Calculations on SrPd4Bi12 in Im-3 with r2SCAN+rVV10 yield a compression modulus of 70 GPa.
Calculations on tetragonal Fe$_5$Tl in P4/mmm with PET-OMat-S (machine-learned potential) yield a compression modulus of 104 GPa.
Calculations on Mg3Ag4Ga4 in C2/m with r²SCAN yield a compression modulus of 75 GPa.
With r²SCAN, we obtain for triclinic K$_3$MnGa$_2$O$_6$(OH)$_4$ in P1 a compression modulus of 25 GPa.
Calculations on rhombohedral NiCo$_3$As$_3$S$_5$ in R3 with r²SCAN yield a compression modulus of 124 GPa.
Calculations on tetragonal MgCdSe$_2$ in P$\bar{4}$m2 with r2SCAN+rVV10 yield a compression modulus of 52 GPa.
Calculations on HfNb2S6 in P-31m with rVV10 yield a compression modulus of 45 GPa.
Calculations on rhombohedral MgWMoN$_4$ in R3m with r²SCAN yield a compression modulus of 300 GPa.
Calculations on rhombohedral Pt$_3$Ag$_5$ in R$\bar{3}$m with r²SCAN yield a compression modulus of 159 GPa.
With r²SCAN, we obtain for orthorhombic Y$_2$GaTe in Cmcm a compression modulus of 66 GPa.
Calculations on monoclinic LiBaAlF$_6$ in P2$_1$/c with r²SCAN yield a compression modulus of 43 GPa.
Calculations on RhPdP in P4/nmm (on the lattice of RhPdAs) with SevenNet-l3i5 (machine-learned potential) yield a compression modulus of 103 GPa.
With r2SCAN+rVV10, we obtain for rhombohedral PtAgBi$_6$ in R$\bar{3}$ a compression modulus of 48 GPa.
With r²SCAN, we obtain for CrZrV2O6 in R3 a compression modulus of 205 GPa.
Calculations on orthorhombic Sr$_4$NiGa$_3$ in Pmm2 with r²SCAN yield a compression modulus of 32 GPa.
Calculations on orthorhombic MgNi$_6$Al$_5$ in Immm with r²SCAN yield a compression modulus of 160 GPa.
Calculations on cubic Ta$_4$Fe$_2$N in Fd$\bar{3}$m with r²SCAN yield a compression modulus of 241 GPa.
Calculations on monoclinic La$_7$Ga$_{16}$OsO$_{36}$ in Cm with r²SCAN yield a compression modulus of 132 GPa.
With r²SCAN, we obtain for monoclinic Sc$_8$IrAu$_2$ in C2/m a compression modulus of 89 GPa.
With r2SCAN+rVV10, we obtain for orthorhombic LiEuSb in Pnma a compression modulus of 39 GPa.
Calculations on monoclinic CuHgInTe$_3$ in Cm with r2SCAN+rVV10 yield a compression modulus of 48 GPa.
With r²SCAN, we obtain for Ti4CN3 in R-3m a compression modulus of 288 GPa.
With r2SCAN+rVV10, we obtain for orthorhombic La$_5$P$_4$S in Immm a compression modulus of 80 GPa.
Calculations on CaGaP in Cmcm with r²SCAN yield a compression modulus of 64 GPa.